DFT results

Task: estimate the r²SCAN+rVV10 and r²SCAN result for lithium yttrium borohydride (LiY(BH4)4) [P-42m].
Answer: frequency of the most intense Raman mode 2340 cm^-1, area percentage of the strongest Raman peak 19, Raman efficiency of the strongest peak 140 ×10⁻⁹ per cm per sr, total Raman scattering efficiency S 780 ×10⁻⁹ per cm per sr and directionally averaged high-frequency permittivity 2.52

Task: estimate the r2SCAN result for K2TiF6 [P63mc].
Answer: frequency of the most intense Raman mode 606 cm^-1, area percentage of the strongest Raman peak 42, Raman efficiency of the strongest peak 52 ×10⁻⁹ per cm per sr, total Raman scattering efficiency S 120 ×10⁻⁹ per cm per sr and directionally averaged high-frequency permittivity 2.19

Task: estimate the r2SCAN result for calcium fluoride (CaF2) [Pnma].
Answer: frequency of the most intense Raman mode 246 cm^-1, area percentage of the strongest Raman peak 17, Raman efficiency of the strongest peak 5.7 ×10⁻⁹ per cm per sr, total Raman scattering efficiency S 34 ×10⁻⁹ per cm per sr and directionally averaged high-frequency permittivity 2.33
Measurements on CaF2 (Fm-3m) find an electronic permittivity of 2.06.

Task: estimate the r²SCAN+rVV10 and r²SCAN result for strontium hexafluorophosphate (Sr(PF6)2) [P-4m2].
Answer: frequency of the most intense Raman mode 716 cm^-1, area percentage of the strongest Raman peak 56, Raman efficiency of the strongest peak 24 ×10⁻⁹ per cm per sr, total Raman scattering efficiency S 42 ×10⁻⁹ per cm per sr and directionally averaged high-frequency permittivity 1.83

Task: estimate the r2SCAN result for GaAgSeS [I212121].
Answer: frequency of the most intense Raman mode 214 cm^-1, area percentage of the strongest Raman peak 33, Raman efficiency of the strongest peak 2000 ×10⁻⁹ per cm per sr, total Raman scattering efficiency S 6100 ×10⁻⁹ per cm per sr and directionally averaged high-frequency permittivity 6.93

Q: What does r²SCAN+rVV10 and r²SCAN give for C12H24Br2CaN6O7 [C2]?
A: The frequency of the most intense Raman mode is 3509 cm^-1, the area percentage of the strongest Raman peak is 7, the Raman efficiency of the strongest peak is 47 ×10⁻⁹ per cm per sr, the total Raman scattering efficiency S is 680 ×10⁻⁹ per cm per sr and the directionally averaged high-frequency permittivity is 2.59.

Q: What does r²SCAN+rVV10 and r²SCAN give for InBiBa2Se5 [Cmc21]?
A: The frequency of the most intense Raman mode is 173 cm^-1, the area percentage of the strongest Raman peak is 18, the Raman efficiency of the strongest peak is 1900 ×10⁻⁹ per cm per sr, the total Raman scattering efficiency S is 11000 ×10⁻⁹ per cm per sr and the directionally averaged high-frequency permittivity is 7.35.

Task: estimate the r²SCAN+rVV10 and r²SCAN result for C5H9ErN2O8 [C2221].
Answer: frequency of the most intense Raman mode 145 cm^-1, area percentage of the strongest Raman peak 6, Raman efficiency of the strongest peak 37 ×10⁻⁹ per cm per sr, total Raman scattering efficiency S 600 ×10⁻⁹ per cm per sr and directionally averaged high-frequency permittivity 2.50

Q: What does r2SCAN give for monoclinic yttria?
A: The frequency of the most intense Raman mode is 148 cm^-1, the area percentage of the strongest Raman peak is 10, the Raman efficiency of the strongest peak is 31 ×10⁻⁹ per cm per sr, the total Raman scattering efficiency S is 310 ×10⁻⁹ per cm per sr and the directionally averaged high-frequency permittivity is 4.03.
In experiments on Y2O3 (Ia-3), the electronic permittivity is 3.7 (from n squared).

Task: estimate the r2SCAN result for AlZn2AgSe4 [I-42m].
Answer: frequency of the most intense Raman mode 169 cm^-1, area percentage of the strongest Raman peak 41, Raman efficiency of the strongest peak 390 ×10⁻⁹ per cm per sr, total Raman scattering efficiency S 950 ×10⁻⁹ per cm per sr and directionally averaged high-frequency permittivity 6.34

Q: What does r2SCAN give for Zr3LaF15 [R3m]?
A: The frequency of the most intense Raman mode is 649 cm^-1, the area percentage of the strongest Raman peak is 29, the Raman efficiency of the strongest peak is 17 ×10⁻⁹ per cm per sr, the total Raman scattering efficiency S is 59 ×10⁻⁹ per cm per sr and the directionally averaged high-frequency permittivity is 2.44.

Q: What does r2SCAN give for ilmenite-type magnesium metagermanate [R-3]?
A: The frequency of the most intense Raman mode is 714 cm^-1, the area percentage of the strongest Raman peak is 77, the Raman efficiency of the strongest peak is 100 ×10⁻⁹ per cm per sr, the total Raman scattering efficiency S is 130 ×10⁻⁹ per cm per sr and the directionally averaged high-frequency permittivity is 3.38.

Q: What does r2SCAN give for ZnAlON [Pca21]?
A: The frequency of the most intense Raman mode is 907 cm^-1, the area percentage of the strongest Raman peak is 27, the Raman efficiency of the strongest peak is 150 ×10⁻⁹ per cm per sr, the total Raman scattering efficiency S is 570 ×10⁻⁹ per cm per sr and the directionally averaged high-frequency permittivity is 4.23.

Task: estimate the r²SCAN+rVV10 and r²SCAN result for Ag2BeSiTe4 [I-4].
Answer: frequency of the most intense Raman mode 152 cm^-1, area percentage of the strongest Raman peak 44, Raman efficiency of the strongest peak 10000 ×10⁻⁹ per cm per sr, total Raman scattering efficiency S 23000 ×10⁻⁹ per cm per sr and directionally averaged high-frequency permittivity 9.07

Q: What does r²SCAN+rVV10 and r²SCAN give for aluminum thiophosphate (AlPS4) [P222]?
A: The frequency of the most intense Raman mode is 426 cm^-1, the area percentage of the strongest Raman peak is 43, the Raman efficiency of the strongest peak is 610 ×10⁻⁹ per cm per sr, the total Raman scattering efficiency S is 1400 ×10⁻⁹ per cm per sr and the directionally averaged high-frequency permittivity is 3.81.

Task: estimate the r2SCAN result for half-Heusler NiTbSb [F-43m].
Answer: frequency of the most intense Raman mode 172 cm^-1, area percentage of the strongest Raman peak 58, Raman efficiency of the strongest peak 6600 ×10⁻⁹ per cm per sr, total Raman scattering efficiency S 11000 ×10⁻⁹ per cm per sr and directionally averaged high-frequency permittivity 16.94

Q: What does r2SCAN give for ordered FeSe1.5S0.5 [Pm]?
A: The frequency of the most intense Raman mode is 208 cm^-1, the area percentage of the strongest Raman peak is 30, the Raman efficiency of the strongest peak is 17000 ×10⁻⁹ per cm per sr, the total Raman scattering efficiency S is 57000 ×10⁻⁹ per cm per sr and the directionally averaged high-frequency permittivity is 17.78.

Task: estimate the r²SCAN+rVV10 and r²SCAN result for Sr4As2O [I4/mmm].
Answer: frequency of the most intense Raman mode 97 cm^-1, area percentage of the strongest Raman peak 50, Raman efficiency of the strongest peak 260 ×10⁻⁹ per cm per sr, total Raman scattering efficiency S 530 ×10⁻⁹ per cm per sr and directionally averaged high-frequency permittivity 6.72

Q: What does r2SCAN give for RuTiTe [F-43m]?
A: The frequency of the most intense Raman mode is 232 cm^-1, the area percentage of the strongest Raman peak is 90, the Raman efficiency of the strongest peak is 8000 ×10⁻⁹ per cm per sr, the total Raman scattering efficiency S is 8900 ×10⁻⁹ per cm per sr and the directionally averaged high-frequency permittivity is 17.20.